First-principles data

Compound, Symmetry, System, Theory, Remark, Result, measured
MgSrBaAs2, Cmc2_1, -, r²SCAN+rVV10, without LO-TO splitting, highest zone-center phonon frequency 274 cm⁻¹, -
AuSr2Te, Cmcm, start: r²SCAN, G₀W₀@r²SCAN, -, lifetime of electrons at 2 eV by G0W0 3.3 fs; inelastic mean free path of electrons at 2 eV by G0W0 1.3 nm; lifetime of holes at 2 eV by G0W0 9.6 fs; inelastic mean free path of holes at 2 eV by G0W0 2.2 nm; inelastic mean free path of electrons at 5 eV by G0W0 0.6 nm, -
NiMnSc, Imma, -, r2SCAN, -, magnetisation 0.78 T; spin polarisation at Fermi level -38 %, -
Pb2I3Cl, P-3m1, -, r²SCAN+rVV10, -, formation energy -0.88 eV per atom, -
Os/Ge(100) metal-semiconductor junction, -, -, r2SCAN, -, interface energy 1.72 J/m², -
MnBa3N3, P6_3/m, -, HSE06, -, calculated band gap 0.00 eV, -
BiSn4In5, P4/mmm, -, r2SCAN, -, bulk modulus 47 GPa, -
C16H8Cl2N2O2S2, P-1, -, r²SCAN+rVV10 shifted to the HSE06 gap, -, calculated onset above band gap 0.00 eV; onset of direct absorption at 10 per μm 1.86 eV; efficiency of an ideal solar cell 0.5 μm thick by direct absorption 26.7 %, -
half-Heusler PdYSb, F-43m, -, r2SCAN, -, bulk modulus 96 GPa, -
Ba2LaTaO6, C2/m, -1% biaxial strain in the (001) plane, evGW0@r²SCAN, -, calculated band gap 5.36 eV, -
Y2Si2S7, C2/m, -, r2SCAN, -, mean distance from the S site to its first shell of neighbours 2.116 Å, -
TaLaCa2O6, R-3, -, r²SCAN+SOC, -, valence spin splitting 0.00 meV; valence spin splitting coefficient α 0.00 eV Å; conduction spin splitting 0.00 meV; conduction spin splitting coefficient α 0.00 eV Å, -
RhCdKF6, Imma, -, r2SCAN, -, "electrons per atom (filled shells, F 2p) 5.7; band centre from the valence band top (filled shells, F 2p) -4.17 eV", -
Au4Pd4Mg, I4/mmm, -, r2SCAN, -, bulk modulus 156 GPa, -
monoclinic HfO2, -, indium–magnesium defect pair (In_Hf–Mg_Hf), HSE06, the host may rearrange around In_Hf–Mg_Hf(+2), net spin moment (charge +2) 3 μB, -
AuIr3Sr2Sb4, P-4m2, -, r2SCAN, -, density 10.4 g/cm³, -
SnGaHf4N2, P-6m2, -, r2SCAN, -, formation energy -1.15 eV per atom, -
La3YbO4Se3, Amm2, -, r2SCAN, -, volume 20.3 Å³ per atom, -
PtScSi, Pnma, -, the RPA on formation and cohesion (on r²SCAN's orbitals), -, formation energy by the RPA -1.18 eV per atom; cohesive energy by the RPA 5.84 eV per atom, -
ScMnCl6, C2, -, r²SCAN+U+rVV10, -, mean electron effective mass 3.00 electron masses, -
Cu2HgGeTeS3, Cm, -, HSE06+SOC, -, undoped carriers of each sign (600 K) 8e+15 per cm³; undoped carriers of each sign (900 K) 2.6e+17 per cm³, -
Zn2SrK2O4, C2/m, at 300 K, r2SCAN, -, cubic forces at classical thermal displacements percent of harmonic 23; four phonon percent of heat carrying phonons scattering 13; tunnelling percent of conductivity 12, -
phenacite-type MoLi2O4, -, -, HSE06+D3, "of the electrons alone, at long wavelengths", refractive index 1.65; birefringence 0.00584, -
Ir(111) on GaN(10−10) (wurtzite structure), -, -, r²SCAN+rVV10 with HSE06 band edges, -, electron barrier 1.66 eV, Ir on GaN: Schottky barrier for electrons = 1.12 eV